Calculated properties

We ran BEEF-vdW on Fe4CoPb2 (space group R-3m) and found that its electronic DOS in a window of about ±0.2 eV centered on the Fermi energy is 0.575 states/eV per atom, its electron spin polarization in an energy window around EF is -23.01 % and its highest spin magnetic moment among all atomic sites is 2.574 Bohr magnetons. We ran PBEsol on Pd4Al(001) surface (space group P2_13, No. 198) (film 9.9 angstroms in thickness) and found that its electronic DOS in a window of about ±0.2 eV centered on the Fermi energy is 0.589 states/eV per atom. We ran r2SCAN+SOC on Sr2MgZn(110) surface (space group P4/mmm, No. 123) (film 5.5 angstroms in thickness) (remark: doubtful) and found that its electronic DOS in a window of about ±0.2 eV centered on the Fermi energy is 0.879 states/eV per atom. When ReCr5 (space group Cmmm, No. 65) is calculated with LDA, the electronic DOS in a window of about ±0.2 eV centered on the Fermi energy is 0.925 states/eV per atom.